Ga₂InAl₅Te₄Se₄ (Pm, No. 6) | rev-vdW-DF2 | cell volume: 456.9 Å³ | number of formula units Z: 1
HgCuAuGeS₄ (I4̄, No. 82) | PBEsol | cell volume: 332.4 Å³ | number of formula units Z: 2
Sc₅ZrN₆ (scandium zirconium nitride) (C2/m, No. 12) | r2SCAN | cell volume: 275.0 Å³ | number of formula units Z: 2
zinc-blende mercury telluride | PBE+D3(BJ) | unit cell volume: 285.9 Å³ | number of formula units Z: 4 | volume per atom: 35.73 Å³
Mg₂ZnO₃ (magnesium zinc oxide) (P3̄m1, No. 164) | r2SCANh | unit cell volume (Z = 1): 56.16 Å³
Co2Sb2PS (Pm) | LDA | conventional cell volume: 96.53 Å³ | number of formula units Z: 1
AgIrPt₄Al₈ intermetallic (P2/m, No. 10) | HSE06 | unit cell volume: 216.5 Å³ | number of formula units Z: 1 | volume per atom: 15.46 Å³
ordered CdS₀.₇₅Te₀.₂₅ (P4̄m2, No. 115) | PBEsol+D3 | conventional cell volume: 210.5 Å³ | number of atoms in the cell: 8
NaInSnF₆ (sodium indium tin fluoride) (P312, No. 149) | SevenNet-0 (machine-learned potential) | unit cell volume: 169.4 Å³ | number of formula units Z: 1 | volume per atom: 18.83 Å³
Fr₂PoS₂ (Cmc2₁, No. 36) | r2SCAN+rVV10 | volume of the conventional unit cell (20 atoms): 737.8 Å³
rock-salt PbTe (Fm-3m) | PW91 | cell volume (Z = 4): 280.7 Å³
Hf₃Al₁₀Ga₆Gd₁₂O₄₈ (R3̄, No. 148) | r2SCAN | conventional cell volume (hexagonal axes): 2851 Å³ | number of atoms in the cell: 237 | volume per atom: 12.03 Å³
RuNbO₄ (ruthenium niobium oxide) (I4₁md, No. 109) | r2SCAN | unit-cell volume (Z = 4): 268.1 Å³
AlSI (P2₁/m, No. 11) | LDA | unit cell volume: 166.2 Å³ | number of atoms in the cell: 6 | volume per atom: 27.69 Å³
AlI₂Br (C2/m, No. 12) | rev-vdW-DF2 | volume of the unit cell (Z = 4): 647.9 Å³
Sn2Te3 (Pnma) | r2SCAN+rVV10 | volume of the unit cell: 670.0 Å³ | number of atoms in the cell: 20
Li₄Ti₅V₃O₁₆ (lithium titanium vanadium oxide) (Cm, No. 8) | r2SCAN+U | volume of the unit cell (56 atoms): 568.4 Å³
KLiCa₂Mg₂Mn₂V₂P₆O₂₄ (P1, No. 1) | r2SCAN+U | unit-cell volume: 460.8 Å³ | number of atoms in the cell: 40
ZnBeSi₂As₄ (I4̄, No. 82) | r2SCAN | volume of the conventional unit cell (Z = 2): 322.9 Å³
SmCoSi (samarium cobalt silicide) (P4/nmm, No. 129) | MACE-MPA-0 (machine-learned potential) | cell volume V (Z = 2): 111.5 Å³
Ti₅Nb intermetallic (Cm, No. 8) | PBEsol | unit-cell volume: 201.2 Å³ | number of atoms in the cell: 12 | volume per atom: 16.77 Å³
KScTi₂O₆ (potassium scandium titanium oxide) (Pmm2, No. 25) | LAK | volume of the unit cell (10 atoms): 127.3 Å³
CaPtGa intermetallic (Pnma, No. 62) | PBE | volume of the unit cell (Z = 4): 243.7 Å³
Zr₄CoPd intermetallic (P4/mmm, No. 123) | r2SCAN (remark: doubtful) | unit cell volume (Z = 1): 116.2 Å³